* iridarsenite (IrAs2) (space group P21/c), holes: HSE06 with spin–orbit coupling Seebeck coefficient at 300 K (doping 1e+18 per cm³) 500 μV/K, Seebeck coefficient at 300 K (doping 1e+19 per cm³) 310 μV/K, Seebeck coefficient at 300 K (doping 1e+20 per cm³) 161 μV/K, Seebeck coefficient at 300 K (doping 1e+21 per cm³) 68 μV/K
* hexagonal LaAgSi (space group P63/mmc): r2SCAN meta-GGA mean Bader charge (La) 1.60 e, mean Bader charge (Ag) -0.65 e, mean Bader charge (Si) -0.95 e
* tetragonal Sc2CrInC (space group P4/mmm): r2SCAN meta-GGA quadrupole coupling size (Cr) 44.2 MHz, highest NQR line (Cr) 22.1 MHz, field gradient Vzz (In) -4.31 ×10²¹ V/m², field gradient's asymmetry (In) 0.00, quadrupole coupling size (In) 80.4 MHz, highest NQR line (In) 13.4 MHz
* orthorhombic LaAlO3 (LAO) (space group Imma), at the lattice parameters of LaVO3: DFT (PBEsol) shear modulus (Hill average) 89.25 GPa, Young's modulus (Hill average) 222.9 GPa, Poisson's ratio (Hill average) 0.249, longitudinal speed of sound in a polycrystal 6.570 km/s, transverse speed of sound in a polycrystal 3.799 km/s
* Zr3Au/4H-SiC(0001) metal-semiconductor junction: r2SCAN meta-GGA interface energy 0.81 J/m²
* rhombohedral MgPt4ZnGa2 (space group R-3m): r2SCAN meta-GGA width of hyperbolic range 0.00 eV, mean interband ε2 from 800 to 2500 nm 22
* tetragonal TiCoAgAl (space group P4mm), point defect Al_Ag[0], 32-site supercell, all Δμ = 0 relative to the elemental phases: DFT (PBEsol) (remark: doubtful: the cells may be in different spin or electronic states, so their differences needn't come from the stated change) defect formation energy -0.22 eV
* CoCu (space group R-3m), at 10 GPa: r2SCAN meta-GGA density 9.506 g/cm³, mean distance to the nearest neighbour 2.437 Å, shortest distance from Cu to another atom 2.437 Å
* rhombohedral SrBi2PtO6 (space group R3): r2SCAN meta-GGA (remark: has imaginary modes) most imaginary phonon frequency -33 cm-1, highest phonon frequency 648 cm-1, highest longitudinal phonon frequency at gamma 646 cm-1
* PbGa2Se2Te2 (space group Cccm): PET-OMAD-S (machine-learned potential) energy of formation -0.42 eV per atom
* Al4AsP3 (space group P3m1): DFT-LDA mean electron mass 0.33 electron masses
* rhombohedral Mg3In2Se6 (space group R3), valence-band holes: r2SCAN with spin–orbit coupling Seebeck coefficient at 300 K (doping 1e+18 per cm³) 553 μV/K, Seebeck coefficient at 300 K (doping 1e+19 per cm³) 357 μV/K, Seebeck coefficient at 300 K (doping 1e+20 per cm³) 176 μV/K, Seebeck coefficient at 300 K (doping 1e+21 per cm³) 56 μV/K
* cubic Sc3InN4 (space group Pm-3m), pressure: 2.5 GPa: MGGAC calculated band gap 1.08 eV
* trigonal Lu2In3Ga3N8 (space group P3m1): r2SCAN meta-GGA hole mass (harmonic mean over directions) 0.445 m_e
* cubic W3Hg (space group Pm-3n), at the lattice parameters of Ta3Hg: SevenNet-0 (machine-learned potential) lowest optical phonon at the zone centre (negative if imaginary) -81.76 cm⁻¹
* orthorhombic BaSrAgInP2H2 (space group Pmna): r2SCAN meta-GGA net moment 0.00 μB per atom
* tetragonal CdIn2Se4 (cadmium indium selenide) (space group I-42m): r2SCAN with spin–orbit coupling undoped Seebeck coefficient (a, 600 K) -661 μV/K, undoped Seebeck coefficient (a, 900 K) -435 μV/K, undoped Seebeck coefficient (c, 600 K) -723 μV/K, undoped Seebeck coefficient (c, 900 K) -482 μV/K
* Ti10TaNb (space group C2/m): optB88-vdW density of states within about 0.4 eV of the Fermi level 1.620 states/eV per atom
* monoclinic K2TcO2F4 (space group C2/m): r2SCAN meta-GGA electrons per atom (filled shells, K 3p) 6.0, band centre from the valence band top (filled shells, K 3p) -11.29 eV, electrons per atom (filled shells, Tc 4d) 4.3, band centre from the valence band top (filled shells, Tc 4d) -4.46 eV, electrons per atom (filled shells, O 2p) 4.7, band centre from the valence band top (filled shells, O 2p) -2.07 eV
* Ni3C (space group R-3c), +1.2% biaxial strain in the (0001) plane: HSE06 hybrid DFT lowest optical phonon at the zone centre (negative if imaginary) 133.3 cm⁻¹
* monoclinic Li2ZnGeS4 (space group Pc): r2SCAN meta-GGA (remark: signs depend on the cell's orientation) Pockels coefficient (r11) 1.86 pm/V, Pockels coefficient (r21) -0.93 pm/V, Pockels coefficient (r62) -0.92 pm/V, Pockels coefficient (r53) -0.83 pm/V, Pockels coefficient (r31) -0.80 pm/V, Pockels coefficient (r13) -0.15 pm/V
* orthorhombic La2PtCuGe4 (space group Amm2): r2SCAN meta-GGA interband ε2 (0.5 eV) 74, interband ε2 (0.75 eV) 47, interband ε2 (1 eV) 36, interband ε2 (1.25 eV) 36, interband ε2 (1.5 eV) 22, interband ε2 (2 eV) 19
* tetragonal Cr4BC (space group P4/nbm), superlattice period 1 + 1: HSE06 hybrid DFT volume 8.8 Å³ per atom
* hexagonal Mg7Zn (space group P-6m2), under uniaxial strain of -0.5% in the [1-100] direction: BEEF-vdW (remark: doubtful) density of states within about 0.2 eV of the Fermi level 0.345 states/eV per atom
* B11 TiAg: DFT-LDA lowest optical phonon at the zone centre (negative if imaginary) 101.0 cm⁻¹
* hexagonal K2CrF6 (potassium hexafluorochromate(IV)) (space group P63mc): r2SCAN+U energy above hull 6 meV/atom, density 3.12 g/cm³
* tetragonal Sr2Cu4Ga3Al (space group P-4m2): r2SCAN meta-GGA nearest neighbours (Cu–Ga) 2.46 Å, nearest neighbours (Cu–Al) 2.52 Å, nearest neighbours (Sr–Cu) 3.28 Å
* Ba2CaTi3F18 (space group Immm): r2SCAN meta-GGA energy of formation -3.91 eV per atom
* orthorhombic LaY2TaO7 (space group Cmcm): r2SCAN meta-GGA cohesive energy with spin-orbit coupling 7.30 eV/atom
* monoclinic BaCaAg2Bi2 (space group C2/m): DFT (PBEsol) lattice constant a 8.442 Å, lattice constant b 4.876 Å, lattice constant c 8.306 Å, density 7.879 g/cm³, mean distance to the nearest neighbour 3.028 Å, mean distance from Ag to its 3 nearest neighbours 2.859 Å
* Pd4Au5Zn (space group P4/mmm): r2SCAN meta-GGA interband ε2 (3 eV) 10, interband ε2 (5 eV) 5.2
* V2MoGe2 (space group P4/mbm), +1% biaxial strain in the (110) plane: rVV10 density of states within about 0.2 eV of the Fermi level 0.929 states/eV per atom